compound  space group  functional  net moment per formula unit [μB]
FeNiPBr  P3m1  GGA-PBEsol  0.25